DFT results

DFT (r2SCAN) gives stannic oxide (SnO2) [#152] a magnetic moment per atom of 0.00 μB/atom.
DFT-PBEsol predicts that the (100) facet of VCs2F4 [#139] (10.6 Å film) (remark: not the ground state) has a magnetic moment per atom of 0.43 μB/atom.
DFT (r2SCAN) gives MoCrYN4 [#11] a magnetic moment per atom of 0.00 μB/atom.
r2SCAN+U gives cuprous chromite (CuCrO2) [#166] a magnetic moment per atom of 0.00 μB/atom.
DFT (r2SCAN) predicts that Cr6NiRh5 [Immm] has a magnetic moment per atom of 0.00 μB/atom.
DFT (r2SCAN) predicts that VCd3 [Pm-3m] (remark: not the ground state) has a magnetic moment per atom of 0.76 μB/atom.
SCAN gives Au2V [#63] (remark: in its own antiferromagnetic order) a magnetic moment per atom of 0.00 μB/atom.
hybrid DFT (HSE06) gives Fe6CGe2 [#189] (remark: doubtful: the cell isn't fully relaxed) a magnetic moment per atom of 2.03 μB/atom.
r2SCAN+rVV10 gives C11H9CeN2O7 [P-1] a magnetic moment per atom of 0.03 μB/atom.
r2SCAN+rVV10 predicts that Mg9Sb2AsN3 [#123] has a magnetic moment per atom of 0.00 μB/atom.
DFT (r2SCAN) predicts that OsAs3 [#204] has a magnetic moment per atom of 0.00 μB/atom.
hybrid DFT (HSE06) gives Mg3MnSe2Te2 [R3m] (remark: not the ground state) a magnetic moment per atom of 0.62 μB/atom.
r2SCAN+rVV10 gives Pu3PbRb3Se8 [#166] a magnetic moment per atom of 0.87 μB/atom.
DFT (r2SCAN) gives VSrHO2 [#123] a magnetic moment per atom of 0.00 μB/atom.
HSE12s predicts that MgBeMn2Te4 [R3m] (remark: not the ground state) has a magnetic moment per atom of 1.25 μB/atom.
r2SCAN+rVV10 gives fluorite-type Sn2Pt a magnetic moment per atom of 0.00 μB/atom.
r2SCAN+U predicts that V3ZnO6 [#7] has a magnetic moment per atom of 0.50 μB/atom.
DFT (r2SCAN) predicts that Ti4CaS8 [#12] has a magnetic moment per atom of 0.01 μB/atom.
DFT (r2SCAN) gives CaGdPd4In2 [P-6m2] a magnetic moment per atom of 0.00 μB/atom.
DFT (r2SCAN) predicts that In3Fe2Mn [#65] has a magnetic moment per atom of 1.40 μB/atom.
DFT-PBEsol gives MnFr2I6 [#225] a magnetic moment per atom of 0.34 μB/atom.
hybrid DFT (HSE06) predicts that stannite Ag2CdGeSe4 [I-42m] has a magnetic moment per atom of 0.00 μB/atom.
r2SCAN+U gives MnZnSi4O10 [#130] a magnetic moment per atom of 0.00 μB/atom.
DFT (r2SCAN) predicts that Nb2Co4O9 [#165] (remark: in its own antiferromagnetic order) has a magnetic moment per atom of 0.00 μB/atom.